Computed values

DFT-LDA run on Rb2Au2I5Cl in Cm finished: unit-cell volume = 694.9 Å³, number of formula units Z = 2
SevenNet-0 (machine-learned potential) run on Te in Pmma (remark: doubtful: it relaxed to a cell whose proportions differ from the given one's by over 8%) finished: cell volume = 130.9 Å³, number of atoms in the cell = 4
SevenNet-l3i5 (machine-learned potential) run on delta-Al3Ni2 in P-3m1 finished: volume of the unit cell = 69.04 Å³, number of atoms in the cell = 5
MACE-MPA-0 (machine-learned potential) run on SnTiSiGeO7 in P1, triclinic finished: cell volume V = 139.8 Å³, number of formula units Z = 1
r2SCAN meta-GGA run on Sc-Fe-Pd compound Sc5FePd4 in P4/mmm, tetragonal finished: conventional cell volume = 172.2 Å³, number of formula units Z = 1
r2SCAN+rVV10 run on Rb-Au-Bi compound Rb3Au3Bi2 in R-3m, rhombohedral finished: unit cell volume (hexagonal axes, 24 atoms) = 793.0 Å³, volume per atom = 33.04 Å³
DFT (PBEsol) run on CaCo2P2 in I4/mmm finished: conventional cell volume (10 atoms) = 135.8 Å³, volume per atom = 13.58 Å³
r2SCAN0 run on GeSi2O6 in C2 finished: unit cell volume = 231.3 Å³, number of formula units Z = 2
r2SCAN meta-GGA run on CoBO3 in R-3c, rhombohedral finished: unit-cell volume (hexagonal axes, Z = 6) = 234.0 Å³, volume per atom = 7.800 Å³
r2SCAN+SOC run on TaV2C2 (tantalum vanadium carbide) in Immm, orthorhombic finished: cell volume V (10 atoms) = 113.6 Å³
DFT (PBEsol) run on InAlPAs in Pmm2, orthorhombic finished: volume of the conventional unit cell (4 atoms) = 96.10 Å³, volume per atom = 24.03 Å³
rev-vdW-DF2 run on Hf2Sn3Se10 in C2/m finished: volume of the conventional unit cell (Z = 2) = 777.0 Å³
HSE06 hybrid DFT run on CdAs2 (cadmium arsenide) in I4_122, tetragonal finished: volume of the unit cell = 305.9 Å³, number of atoms in the cell = 12, volume per atom = 25.49 Å³
DFT-LDA run on Cr2OSBr2 in Pmm2, orthorhombic finished: unit cell volume = 114.3 Å³, number of atoms in the cell = 6, volume per atom = 19.05 Å³
r2SCAN meta-GGA run on FeCoB in Fmmm finished: volume of the unit cell = 211.9 Å³, number of atoms in the cell = 24
r2SCAN meta-GGA run on Li-Pd-Ga compound LiPd2Ga3 in P-3m1, trigonal finished: cell volume = 86.58 Å³, number of formula units Z = 1
MS0 run on RbK2LaI6 (rubidium potassium lanthanum iodide) in R3, rhombohedral finished: unit cell volume (hexagonal axes) = 1567 Å³, number of formula units Z = 3, volume per atom = 52.22 Å³
SevenNet-0+D3(BJ) (machine-learned potential) run on Ga2Te5 (gallium telluride) in C2/m, monoclinic finished: unit-cell volume (Z = 2) = 435.5 Å³
HSE06 hybrid DFT run on MgAu2SnTe4 (magnesium gold tin telluride) in I-4, tetragonal finished: conventional cell volume = 523.2 Å³, number of formula units Z = 2
HSE06 hybrid DFT run on AgAuGa2Te4 (silver gold gallium telluride) in P1, triclinic (remark: doubtful: it relaxed to a cell whose proportions differ from the given one's by over 8%) finished: volume of the conventional unit cell = 252.2 Å³, number of formula units Z = 1
optPBE-vdW run on Ti3Se (titanium selenide) in Cmcm, orthorhombic finished: unit cell volume = 265.8 Å³, number of atoms in the cell = 16, volume per atom = 16.61 Å³
HSE06 hybrid DFT run on CsAgBr2 (cesium silver bromide) in P4/nmm, tetragonal finished: volume of the unit cell = 296.9 Å³, number of atoms in the cell = 8, volume per atom = 37.11 Å³
DFT-LDA run on Pb3HgSeTe3 in Amm2, orthorhombic finished: volume of the unit cell = 482.0 Å³, number of formula units Z = 2
DFT (PBEsol) run on MnCu3 in Cmmm (remark: not the ground state) finished: volume of the unit cell (Z = 2) = 94.70 Å³